DFT results

K2ZnSn (Cmcm), carriers: electrons / a model fitted to full electron-phonon transport (PBEsol, on bands fitted to HSE06's) / optimized power factor S²σ for electron doping (directional mean, model calibrated on full matrix elements) 11 μW/(cm K²)
6R-plumbous iodide, carriers: electrons / a model fitted to full electron-phonon transport (PBEsol, on bands fitted to HSE06's, with spin-orbit coupling) / optimized power factor S²σ for electron doping (directional mean, model calibrated on full matrix elements) 3.1 μW/(cm K²)